Calculated properties

* Al2SnOBr6 (space group P2_1/c, #14): r2SCAN+rVV10 Bader partial charge averaged over Al sites 2.45 e, Bader partial charge averaged over Sn sites 1.21 e, Bader partial charge averaged over O sites -1.74 e, Bader partial charge averaged over Br sites -0.73 e
* Ac3Zn2Si4 (space group C2/m, #12): r2SCAN+rVV10 D_calc 7.19 g/cm3, energy above the convex hull of competing phases -21 meV/atom, atomization energy per atom 4.49 eV atom⁻¹, D(E_F) 0.33 per eV per atom
* In4GaAs3Sb2 (space group R3m), +1% biaxial strain in the (11-20) plane: SOGGA theoretical E_g 0.00 eV
* MgCd2ZnSe4 (space group I-4, #82), point defect Li_Zn: DFT-HSE06 transition level (+1/−1) above E_v 0.32 eV, transition level (+1/−1) below E_c 1.91 eV
* TiB2 on GaN(000-1): r2SCAN with HSE06 band edges (remark: this method failed its lab check) n-SBH 0.20 eV, p-SBH 2.95 eV
* YPd5Al (space group P4/mmm): DFT-r2SCAN CIELAB lightness L* 78, a* -2, CIELAB b* 0.00, chroma (C*_ab) 2
* YAgSe2 (space group C2/m, #12): GW (G0W0 from r2SCAN) theoretical E_g 2.87 eV
* Na2MnF4 (space group Pbam, #55): r2SCAN+U distance to the convex hull 0.0 meV/atom, D_calc 3.33 g/cm3
* LaInSnBi (space group Pmmm): r2SCAN+rVV10 unscreened Drude plasma frequency ħω_p 6.60 eV, minimum principal-axis bare plasma energy ħω_p,min 5.34 eV, lowest bulk plasmon energy 12.47 eV, plasmonic figure of merit −ε′/ε″ at 633 nm 0.74, total solar absorptance of an opaque surface 26 %, T_lum (film thickness 10 nm) 25 %
* Y2MoCrSi2C (space group Cm, #8): DFT-r2SCAN stiffness coefficient c46 11.3 GPa
* Cs3TiOF5 (space group I4mm, #107): DFT-r2SCAN theoretical lowest direct bandgap 4.65 eV
* InSe(0001) [P6_3/mmc] covered by Cu(111) [Fm-3m]: r2SCAN+rVV10 minimum atom–atom distance between film and substrate 2.42 Å, interfacial dipole energy 0.275 eV
* ordered Nb3In0.75Ga0.25 (space group Pmmm, #47): DFT-r2SCAN electric field gradient V_zz at Ga -1.85 ×10²¹ V/m², asymmetry parameter of the electric field gradient at Ga 0.40, absolute value of eQV_zz/h at the gallium nucleus 7.65 MHz, highest nuclear quadrupole resonance frequency of gallium 3.92 MHz
* CuMg5O6 (space group C2/m, #12), (10-1) slab, top layer O, then CuMg5O4, from the bulk band edges: DFT-HSE06 E_vac − E_CBM 2.13 eV
* GdTi2O5 (space group Pbam, #55): r2SCAN+U and HSE06 clamped-ion dielectric permittivity ε(∞) 4.95, ionic part of the relative permittivity 14.6, n 2.23, birefringence Δn 0.056, normal-incidence reflectivity from ε_∞ 0.144, α_el 13.0 Å³ per formula unit
* LaTc2Si2B (space group P4/mmm, #123): DFT-r2SCAN ε″ (interband, 0.5 eV) 38, ε″ (interband, 0.75 eV) 32, ε″ (interband, 1 eV) 40, ε″ (interband, 1.25 eV) 34, ε″ (interband, 1.5 eV) 22, ε″ (interband, 2 eV) 17
* Bi2AlCrO6 (space group R3, #146): r2SCAN+U stiffness coefficient c15 -0.7 GPa
* CuAlCr4S8 (space group F-43m, #216): DFT-r2SCAN K/μ 2.05, P-wave velocity V_P 6.57 km/s, sound velocity v_T (shear mode) 3.57 km/s, average elastic wave velocity v_m 3.98 km/s, θ_Debye 456 K, minimum lattice thermal conductivity κ_min 1.1 W/(m·K)
* MnGe (space group P63/mmc): DFT-r2SCAN unscreened Drude plasma frequency ħω_p 5.66 eV, minimum principal-axis bare plasma energy ħω_p,min 5.07 eV, lowest bulk plasmon energy 17.71 eV, total solar absorptance of an opaque surface 42 %, T_lum (film thickness 10 nm) 26 %, hyperbolic window width 0.00 eV
* CuZn2GaTe4 (space group I-42m, #121): r2SCAN+rVV10 κ_ph,a (300 K, r2SCAN BTE) 13.11 W/(m·K), BTE-calculated b-direction phonon thermal conductivity κ_ph at 300 K in r2SCAN 13.11 W/(m·K), phonon thermal conductivity along the c axis at 300 K from r2SCAN Boltzmann transport calculations 12.98 W/(m·K), thermal-conductivity-weighted median phonon mean free path at 300 K from r2SCAN BTE calculations 188.6 nm, direction-averaged phonon thermal conductivity of the isotopically pure crystal at 300 K from the Boltzmann transport equation with r2SCAN 13.40 W/(m·K), 4ph scattering rate Γ_4ph normalised by the total rate for heat-carrying modes at 300 K (BTE with r2SCAN force constants) 16.5 %
* CdMoO2(PO4) (space group P2_1/c, #14): r2SCAN+U average volume per atom 12.8 Å^3/atom
* RbZn2(HPO4)(PO4) (space group P-1), V on Zn's site, site 2i at 0.31 0.39 0.89: DD-RSH-CAM double donor level (+2/+1) above E_v 2.00 eV, double donor level (+2/+1) below E_c 7.15 eV, donor level (+1/0) above E_v 5.71 eV, donor level (+1/0) below E_c 3.44 eV, acceptor level (0/−1) above E_v 8.84 eV, acceptor level (0/−1) below E_c 0.31 eV
* Tl2Zr2SnSe6 (space group C2/m, #12): r2SCAN+SOC valence-band spin-splitting energy 0.00 meV, linear spin-splitting coefficient for holes 0.00 eV Å, spin-splitting energy ΔE (CB) 0.00 meV, spin-splitting coefficient α for conduction electrons 0.00 eV Å
* Y3IrZn2 (space group P4/mmm, #123): DFT-PBEsol c-axis resistivity scaling figure of merit (ρ_0λ) 21.95 10⁻¹⁶ Ω m²